{"compound": "monoclinic LiScI₄", "space_group": "P2/m", "method": "HSE06+D3", "conventional cell volume (6 atoms) [Å³]": 212.8}
{"compound": "monoclinic K₃InSe₃", "space_group": "C2/m", "method": "r2SCAN+rVV10", "unit cell volume [Å³]": 943.6, "number of atoms in the cell": 28}
{"compound": "orthorhombic Ni₅CuB₂", "space_group": "Immm", "method": "r²SCAN", "unit cell volume [Å³]": 155.7, "number of formula units Z": 2, "volume per atom [Å³]": 9.730}
{"compound": "monoclinic Ge₃Sn₄Si", "space_group": "Cm", "method": "PET-MAD-S 1.6 (machine-learned potential)", "unit cell volume [Å³]": 481.4, "number of atoms in the cell": 16}
{"compound": "monoclinic NaMnF₄", "space_group": "P2₁/c", "method": "r2SCAN+U", "unit cell volume (12 atoms) [Å³]": 154.1, "volume per atom [Å³]": 12.84}
{"compound": "HfTiZnIn", "space_group": "P4mm", "method": "r2SCAN-L", "unit cell volume (4 atoms) [Å³]": 73.84, "volume per atom [Å³]": 18.46}
{"compound": "CsAg5Te3", "space_group": "P42/mnm", "method": "HSE", "volume of the conventional unit cell (Z = 4) [Å³]": 1029}
{"compound": "tetragonal Ba₂SnTiO₆", "space_group": "P4mm", "method": "rigid-ion Morse (force field)", "remark": "doubtful", "unit cell volume (Z = 1) [Å³]": 134.2}
{"compound": "trigonal Fe₃CoPdNi", "space_group": "P3m1", "method": "PET-OMat-S (machine-learned potential)", "cell volume (Z = 1) [Å³]": 73.16, "volume per atom [Å³]": 12.19}
{"compound": "hexagonal YGa₂", "space_group": "P6/mmm", "method": "GGA-PBE", "cell volume V [Å³]": 63.69, "number of formula units Z": 1}
{"compound": "Ti2AlN", "space_group": "P63/mmc", "method": "r²SCAN", "unit cell volume [Å³]": 104.7, "number of formula units Z": 2}
{"compound": "hexagonal Ge₃Sb₄", "space_group": "P6₃/m", "method": "LDA", "volume of the conventional unit cell (Z = 2) [Å³]": 449.6}
{"compound": "cubic MgHf₃CN₃", "space_group": "Pm3̄m", "method": "r²SCAN", "unit cell volume [Å³]": 92.24, "number of atoms in the cell": 8}
{"compound": "orthorhombic SrCaZnAs₂", "space_group": "Cmc2₁", "method": "HSE", "unit cell volume [Å³]": 506.1, "number of atoms in the cell": 20}
{"compound": "YZrP2", "space_group": "R-3m", "method": "GGA-PBEsol", "cell volume V (hexagonal axes, 12 atoms) [Å³]": 236.4}
{"compound": "rhombohedral CsHf₄Zr₂N₇", "space_group": "R3̄m", "method": "r²SCAN", "unit cell volume (hexagonal axes) [Å³]": 557.8, "number of atoms in the cell": 42}
{"compound": "trigonal RuNi₂Si₆", "space_group": "P3̄m1", "method": "PET-OMat-S (machine-learned potential)", "unit cell volume [Å³]": 125.8, "number of formula units Z": 1}
{"compound": "orthorhombic TiNb₂Si₆", "space_group": "C222", "method": "r²SCAN", "unit cell volume [Å³]": 258.8, "number of atoms in the cell": 18, "volume per atom [Å³]": 14.38}
{"compound": "Mn7Ge", "space_group": "Fm-3m", "method": "PET-OMat-S (machine-learned potential)", "volume of the unit cell (32 atoms) [Å³]": 385.0}
{"compound": "Na2CdCl4", "space_group": "Cmmm", "method": "r²SCAN", "unit cell volume (Z = 2) [Å³]": 350.0, "volume per atom [Å³]": 25.00}
{"compound": "tetragonal Ta₄NbW₅", "space_group": "P4/mmm", "method": "HISS+SOC", "conventional cell volume [Å³]": 167.0, "number of atoms in the cell": 10}
{"compound": "tetragonal bismuth oxysulphide (Bi₂O₂S)", "space_group": "I4/mmm", "method": "GGA-PBE", "unit cell volume [Å³]": 185.2, "number of atoms in the cell": 10}
{"compound": "triclinic SbPS", "space_group": "P1", "method": "r2SCAN+rVV10", "volume of the conventional unit cell [Å³]": 157.8, "number of atoms in the cell": 6}
{"compound": "hexagonal Ti₅Sb₃", "space_group": "P6₃/mcm", "method": "GGA-PBEsol", "cell volume V [Å³]": 294.1, "number of formula units Z": 2, "volume per atom [Å³]": 18.38}
{"compound": "tetragonal La₂Cr₂O₃S₂", "space_group": "I4/mmm", "method": "r²SCAN", "volume of the unit cell (Z = 2) [Å³]": 295.7, "volume per atom [Å³]": 16.43}
{"compound": "orthorhombic GdMoRe₃Si₂", "space_group": "Pnnm", "method": "PBE+U", "volume of the unit cell (28 atoms) [Å³]": 474.9}
{"compound": "SrCa3SiGe", "space_group": "Pm", "method": "r²SCAN", "cell volume V (12 atoms) [Å³]": 350.0}
{"compound": "tetragonal CuSnO₂", "space_group": "P4mm", "method": "PBE+D3(BJ)", "volume of the conventional unit cell [Å³]": 61.20, "number of formula units Z": 1, "volume per atom [Å³]": 15.30}
{"compound": "tetragonal La₂Ir₃PdSi₄", "space_group": "P4̄m2", "method": "SevenNet-0 (machine-learned potential)", "volume of the conventional unit cell (10 atoms) [Å³]": 181.2}
{"compound": "orthorhombic Pd₄VSi", "space_group": "Pmmn", "method": "MACE-MPA-0 (machine-learned potential)", "remark": "not the ground state", "unit cell volume (12 atoms) [Å³]": 175.6, "volume per atom [Å³]": 14.63}
{"compound": "orthorhombic Sr₂BiNbO₆", "space_group": "Amm2", "method": "SevenNet-0+D3(BJ) (machine-learned potential)", "volume of the unit cell (Z = 2) [Å³]": 466.4, "volume per atom [Å³]": 23.32}
{"compound": "tetragonal dipotassium ditelluride (KTe)", "space_group": "I4/mcm", "method": "r²SCAN", "conventional cell volume [Å³]": 1142, "number of atoms in the cell": 32}